Simulation summary

Calculations on rutile RuO2 with r²SCAN (remark: The state that began with all its spins parallel has lost its moments, and lies 31 meV per spin above this order in r2SCAN, which is far less than parallel spins do in the model. So its spins don't follow the model, and none of these values can be relied on) yield a θ_CW of -587 K. With r²SCAN, we obtain for Ba3Gd(BO3)3 in R-3 a θ_CW of -0.23 K. Calculations on Cr3MnNa3O8 in R-3m, #166 with r2SCAN+U yield a θ_CW of -30 K. Calculations on CrAsO4 in I41md, #109 with r2SCAN+U yield a θ_CW of -68 K.